hexagonal YRhAl (P-62m, no. 189) was studied in DFT-r2SCAN, where its calculated band gap equals 0.0 eV.
Within r²SCAN+U, tetragonal KBaNpO$_4$ (I4mm, no. 107) is found to have an energy above hull of 0.0 meV/atom and a density of 6.20 g/cm³.
rhombohedral CaLaNiSi (R3m, no. 160) was studied in r²SCAN+rVV10, where its interband ε2 (0.5 eV) equals 57, its interband ε2 (0.75 eV) equals 58, its interband ε2 (1 eV) equals 26, its interband ε2 (1.25 eV) equals 29, its interband ε2 (1.5 eV) equals 13 and its interband ε2 (2 eV) equals 10.
monoclinic ordered Bi$_2$Te$_2$Se$_{0.5}$S$_{0.5}$ (P2/m, no. 10) was studied in HSE06+D3(BJ), where its formation energy equals -0.3 eV per atom.
trigonal ordered Mg$_{0.25}$Hg$_{0.75}$S$_{0.75}$Te$_{0.25}$ (P3m1, no. 156) was studied in PET-OMat-S (machine-learned potential), where its lowest optical phonon at the zone centre (negative if imaginary) equals 13.24 cm⁻¹.
orthorhombic Ru$_2$AlNi (Pmm2, no. 25) was studied in DFT-PBEsol, where its lowest optical phonon at the zone centre (negative if imaginary) equals 149.1 cm⁻¹, its electron-phonon coupling constant λ equals 0.286 and its electrons' mean free path at 300 K equals 6.823 nm.
Within HSE06 with spin-orbit coupling where it matters, at 300 K, orthorhombic Sr$_2$CdSbP (Cmc2$_1$, no. 36) (carriers: holes) is found to have a density-of-states mass of the holes in HSE06 of 0.60 mₑ.
Within r²SCAN+rVV10, triclinic C$_6$H$_5$K$_2$NaO$_7$(001) (P-1, no. 2) (H termination above O) is found to have a surface energy of 0.2 J/m².
Within DFT-PBEsol, a Mn atom occupying a Mg lattice site in tetragonal Ca$_2$MgAg$_4$Al$_3$ (P-4m2, no. 115) (1 in 4) is found to have a density of states within about 0.4 eV of the Fermi level of 0.524 states/eV per atom, a spin polarisation near the Fermi level of -4.40 %, a net spin moment of the cell of 3.796 μB and a largest spin moment on one atom of 3.849 μB.
orthorhombic TaCo$_5$ (Cmmm, no. 65) (spins alternating (100) planes) was studied in DFT-PBEsol, where its lattice constant b equals 10.59 Å, its density equals 11.93 g/cm³ and its mean distance to the nearest neighbour equals 2.428 Å.
Within DFT-PBEsol, tetragonal Mg$_4$Cd$_3$O$_7$ (I4/mmm, no. 139) (remark: without LO-TO splitting) is found to have a highest zone-center phonon of 647 cm⁻¹.
The (111) surface of Fe6IrSi (P4/mmm) was studied in DFT-r2SCAN, where its surface energy equals 2.4 J/m².
Within AM05, hexagonal Pd$_3$Al (P6$_3$/mmc, no. 194) is found to have a density of states within about 0.2 eV of the Fermi level of 0.769 states/eV per atom.
Y2Ni5C3 (P4/mbm) was studied in DFT-r2SCAN, where its states at the Fermi level per eV per atom of its element (Y 4d) equals 0.21, its states at the Fermi level per eV per atom of its element (Ni 3d) equals 0.33 and its states at the Fermi level per eV per atom of its element (C 2p) equals 0.16.
Within DFT-r2SCAN, Sm2Fe2O3Se2 (I4/mmm) is found to have a mean spins with what they induce (Fe) of 4 μB.
Within DFT-r2SCAN, AuCu3-type LaPd$_3$(100) (LaPd termination above 2 Pd) is found to have a work function of 3.1 eV.
Within DFT-r2SCAN, rhombohedral Mn$_2$Ni$_3$Ge (R-3m, no. 166) is found to have a log moment slope with log volume of 0.46 and a hydrostatic bulk modulus of 153 GPa.
Within DFT-r2SCAN, Al6Fe6Tb (No. 71) (remark: 4f moments left out; the magnetic order is undecided) is found to have a largest atomic moment of 2.38 μB, a magnetisation of 0.78 T, a size of the spin polarisation at Fermi level of 5 % and a lead of parallel spins over the best other order of 4 meV per magnetic atom.
Within DFT-HSE06, AcScGa2O6 (R-3) is found to have a calculated least direct gap of 4.92 eV, a calculated band gap with spin-orbit coupling of 4.83 eV and a calculated least direct gap with spin-orbit coupling of 4.84 eV.
monoclinic Sc$_2$Ti$_3$TaN$_6$ (C2/m, no. 12) was studied in DFT-r2SCAN, where its plasma frequency equals 5.23 eV, its rms Fermi velocity equals 5.87 ×10⁵ m/s, its resistivity times mean free path equals 11.1 ×10⁻¹⁶ Ω m², its lowest plasma frequency equals 4.40 eV, its highest plasma frequency equals 5.97 eV and its resistivity times mean free path along best axis equals 8.63 ×10⁻¹⁶ Ω m².
Within DFT-r2SCAN, LaTmO3 (Pnma) (remark: 4f levels left out) is found to have a gap slope with pressure of 10.9 meV/GPa, a calculated gap slope with log volume of -1.70 eV, a calculated least direct gap slope with log volume of -1.90 eV and a hydrostatic bulk modulus of 155 GPa.
Within DFT-HSE06, monoclinic InBrCl$_2$ (C2/m, no. 12) is found to have a calculated least direct gap of 4.46 eV and a calculated band gap with spin-orbit coupling of 4.15 eV.
Within r²SCAN+rVV10, Cs2UO4 (Cmmm) is found to have a formation energy of -2.9 eV per atom. In the lab, Cs2UO4 (I4/mmm) shows a formation enthalpy of -1928 kJ/mol, or -2.8546 eV/atom (single crystal, 298.15 K, weighted average of three determinations, solution calorimetry).
Within r²SCAN+U, double perovskite Ca$_2$CrSbO$_6$ is found to have a field gradient Vzz (Ca) of -2.42 ×10²¹ V/m², a field gradient's asymmetry (Ca) of 0.22, a quadrupole coupling size (Ca) of 2.39 MHz, a highest NQR line (Ca) of 0.510 MHz, a field gradient Vzz (Cr) of -0.40 ×10²¹ V/m² and a field gradient's asymmetry (Cr) of 0.15.